DFT results

r2SCAN run on MnIn2Ti2S6 [C2/m] finished: formation energy relative to the convex hull = 100 meV/atom, atomisation energy per atom = 4.30 eV atom⁻¹, density of states at the Fermi level = 0.07 per eV per atom, band-structure Sommerfeld coefficient γ_band = 1.9 mJ/(mol K²), crystallographic density D_x = 4.01 g/cm3